compound & symmetry & theory & result \\
\hline
ZrIn$_{3}$ & I4/mmm & CHGNet 0.3.0 (machine-learned potential) & unit cell volume 186.4 Å³; number of formula units Z 2 \\
Zn$_{7}$S$_{2}$Se$_{3}$Te$_{2}$ & R3m & PET-OMAD-S (machine-learned potential) & unit cell volume (hexagonal axes, 42 atoms) 965.6 Å³ \\
BaVOF4 & Fdd2 & r2SCAN+U & unit cell volume (Z = 16) 1602 Å³ \\
SnF$_{2}$ & P$\bar{4}$2$_{1}$m & r²SCAN & unit cell volume (Z = 2) 133.4 Å³ \\
antifluorite Mg2Sn & Fm-3m & GGA-PBE & unit cell volume 318.0 Å³; number of atoms in the cell 12 \\
In2Ga2AlN5 & R3m & PET-MAD-S 1.6 (machine-learned potential) & unit cell volume (hexagonal axes) 384.3 Å³; number of formula units Z 3; volume per atom 12.81 Å³ \\
Cs$_{2}$K$_{4}$I$_{5}$Br & Amm2 & r2SCAN+D4 & unit cell volume 1157 Å³; number of formula units Z 2 \\
ZrSnHf2Si2O12 & C2 & DFT-LDA & unit cell volume (36 atoms) 716.5 Å³ \\